Simulation summary

## Bi5Nb3O15 (Pnc2, no. 30)
r2SCAN+SOC results
remark: The holes are so heavy that they may hop rather than move in bands, which the calculation assumes
intrinsic carrier concentration at 900 K: 4.1e+15 cm^-3

## Ba2LaSnS5 (Cmc2_1, no. 36)
r2SCAN+SOC results
remark: The undoped crystal's own electrons and holes change the coefficient by 10 μV/K or more up to 10²¹ per cm³ at 300 K, up to 10²¹ at 600 K and up to 10²¹ at 900 K, and the second set's often at heavier doping and lower temperature too. Those values, of which some even have their sign reversed, hang on the overlap, and on giving electrons and holes the same relaxation time. r2SCAN can close a real gap. HSE06 gives these bands no gap
intrinsic carrier concentration at room temperature: 1.9e+21 cm^-3
intrinsic carrier concentration at 600 K: 1.9e+21 cm^-3
intrinsic carrier concentration at 900 K: 1.9e+21 cm^-3

## Ba4Zr3S10 (I4/mmm)
r2SCAN+SOC results
remark: The undoped crystal's own electrons and holes change the coefficient by 10 μV/K or more up to 10¹⁸ per cm³ at 600 K and up to 10¹⁹ at 900 K, and the second set's often at heavier doping and lower temperature too. Those values, of which some even have their sign reversed, hang on the gap, and on giving electrons and holes the same relaxation time. r2SCAN usually makes a gap too narrow. HSE06 gives these bands a gap of 1.18 eV
intrinsic carrier concentration at 600 K: 1e+17 cm^-3
intrinsic carrier concentration at 900 K: 1.9e+18 cm^-3

## RhPSe (P2_13, no. 198)
r2SCAN+SOC results
remark: The undoped crystal's own electrons and holes change the coefficient by 10 μV/K or more up to 10¹⁸ per cm³ at 900 K, and the second set's often at heavier doping and lower temperature too. Those values hang on the gap, and on giving electrons and holes the same relaxation time. r2SCAN usually makes a gap too narrow. HSE06 gives these bands a gap of 1.79 eV
intrinsic carrier concentration at 900 K: 1.7e+17 cm^-3